- C4H4B2N20 [P-1]: r2SCAN+rVV10 shifted to the HSE06 gap long-wavelength index of refraction 1.87, high-frequency relative permittivity 3.49, refractive index at 589 nm 1.94, long-wavelength refractive-index anisotropy 0.177, birefringence (λ = 589 nm) 0.175, Abbe number 13
- orthorhombic CICl₂F₃ [Cmce]: r2SCAN+rVV10 shifted to the HSE06 gap long-wavelength index of refraction 1.91, high-frequency relative permittivity 3.65, refractive index at 589 nm 1.99, long-wavelength refractive-index anisotropy 0.684, birefringence (λ = 589 nm) 0.800, Abbe number 16